When Ag2IF·H2O in P2_1 is calculated with r2SCAN+rVV10, the ΔEf is -0.9 eV/atom.
We ran r2SCAN meta-GGA on Ti2NiP5 in Pnma and found that its ΔEf is -0.8 eV/atom.
When Hf2ZrSSe5 in Cm is calculated with rVV10, the ΔEf is -1.4 eV/atom.
When MnAt2 in P-3m1 is calculated with r2SCAN+rVV10, the ΔEf is -0.6 eV/atom.
We ran r2SCAN meta-GGA on Mg3CoNi2 in Fd-3m and found that its ΔEf is -0.1 eV/atom.
When BiIr2O7 in Aea2 is calculated with r2SCAN+rVV10, the ΔEf is -0.9 eV/atom.
We ran r2SCAN meta-GGA on Y3IrO6 in R-3 and found that its ΔEf is -3.0 eV/atom.
We ran r2SCAN+rVV10 on Na2C4H in Pmmm (no spin) and found that its ΔEf is 0.0 eV/atom.
When ordered Zn0.75Cd0.25Sn2 in Pm-3m is calculated with DFT-LDA, the ΔEf is 0.1 eV/atom.
We ran SevenNet-0 (machine-learned potential) on lutetium pyrosilicate in C2/m and found that its ΔEf is -3.3 eV/atom.
When Na3Pu3TaS8 in R-3m is calculated with r2SCAN meta-GGA, the ΔEf is -1.7 eV/atom.
When AgInBr5 in C2/c is calculated with r2SCAN+rVV10, the ΔEf is -0.6 eV/atom.
When Y3CoSn in P2_1/m is calculated with r2SCAN meta-GGA, the ΔEf is -0.5 eV/atom.
When eta-carbide Ti3NiAl2C is calculated with r2SCAN meta-GGA, the ΔEf is -0.7 eV/atom.
We ran r2SCAN meta-GGA on ordered Sn0.25Ge0.25Si0.5 in P-1 and found that its ΔEf is 0.1 eV/atom.
When AcSCl in Pbca is calculated with r2SCAN+rVV10, the ΔEf is -2.7 eV/atom.
We ran r2SCAN+rVV10 on a random alloy of InSb0.511P0.489 in F-43m and found that its ΔEf is -0.2 eV/atom.
When Cu(BF4)F in C2/m is calculated with r2SCAN+U+rVV10, the ΔEf is -2.5 eV/atom.
We ran r2SCANh on Bi12In19ReO48 in C2 and found that its ΔEf is -1.5 eV/atom.
When lithium thioindate in I4/mcm is calculated with HSE06 hybrid DFT (remark: doubtful: it includes the strain energy of another functional's geometry), the ΔEf is -0.8 eV/atom.
We ran HSE06 hybrid DFT on BaSrO8 in C2 and found that its ΔEf is -0.8 eV/atom.
When Co2AlGe in Fm-3m is calculated with r2SCAN meta-GGA, the ΔEf is -0.3 eV/atom.
When ZrCuSi2 in P4/nmm is calculated with r2SCAN+SOC, the ΔEf is -0.5 eV/atom.
When Ba2Ag4Zn3Ga in P-4m2 is calculated with r2SCAN meta-GGA, the ΔEf is -0.2 eV/atom.
We ran r2SCAN+rVV10 on Li4CuZnGe2 in P-4m2 and found that its ΔEf is -0.4 eV/atom.
When ScTaAl4 in F-43m is calculated with rev-vdW-DF2 (remark: doubtful: it includes the strain energy of another functional's geometry), the ΔEf is -0.3 eV/atom.
When La2MnO4 in Fmmm is calculated with SOGGA (remark: doubtful: it includes the strain energy of another functional's geometry), the ΔEf is -2.8 eV/atom.
When NaZn2AlTe4 in I-42m is calculated with DFT (PBEsol), the ΔEf is -0.5 eV/atom.
We ran r2SCAN meta-GGA on Zr3CoBi in P21/m and found that its ΔEf is -0.4 eV/atom.
When CuSi2N3 in Cmc2_1 is calculated with r2SCAN meta-GGA, the ΔEf is -0.9 eV/atom.
We ran r2SCAN+U on RbNaNpCl5 in C2/c and found that its ΔEf is -2.3 eV/atom.
We ran TM on MgNSe3 in R-3 (remark: doubtful: it includes the strain energy of another functional's geometry) and found that its ΔEf is -0.1 eV/atom.